Simulation summary

crystal; symmetry; case; theory; lowest zone-center optical phonon frequency (negative if imaginary) [cm⁻¹]
Pb4Mg3S7; #166; +0.75% uniaxial strain parallel to [0001]; PET-MAD-S 1.6 (machine-learned potential); 30.26
ZnCuCdAu; #216; -; PET-OMat-S (machine-learned potential); 93.91